formula; space group; theory; result
Al5 P3 Sb2; #160; r2SCAN; "unit cell volume (hexagonal axes) 716.0 Å³; number of formula units Z 3"
ordered Ge0.75Sn0.25; #115; PET-OMAD-S (machine-learned potential); "unit cell volume (4 atoms) 102.5 Å³; volume per atom 25.63 Å³"
Ca1 Ga3 Ni1 Y1; #115; PBEsol; unit cell volume (Z = 2) 238.8 Å³
monoclinic CoGe; -; LDA; "unit cell volume 199.7 Å³; number of formula units Z 8"
Pb1 Tl2; #164; r2SCAN; unit cell volume (3 atoms) 91.50 Å³
Li3NbO4; P63mc; r2SCAN; "unit cell volume (Z = 2) 177.9 Å³; volume per atom 11.12 Å³"
Ti2AuZnSb3; P21/m; r2SCAN+rVV10; unit cell volume (56 atoms) 1128 Å³
InGa2Al2Sb5; R3m; PBEsol; "unit cell volume (hexagonal axes) 902.1 Å³; number of atoms in the cell 30"
Cd1 Mg1 O3 Zn1; #8; SevenNet-l3i5 (machine-learned potential); unit cell volume (Z = 2) 164.7 Å³
L10 NiFe; -; PBEsol; unit cell volume (2 atoms) 21.51 Å³
Ca1 Cu1 N1 P1; #129; MACE-MPA-0 (machine-learned potential); "unit cell volume 115.8 Å³; number of formula units Z 2; volume per atom 14.48 Å³"
Au1 In1 Te2; #1; SevenNet-0+D3(BJ) (machine-learned potential); "unit cell volume 227.3 Å³; number of formula units Z 2; volume per atom 28.41 Å³"